Within a dielectric-dependent hybrid + spin-orbit coupling, the LaScO3/BiScO3 heterojunction on LaScO3(001) (remark: this method failed a lab check: barrier for electrons) is found to have a CBO (BiScO3 relative to LaScO3) of -1.826 eV.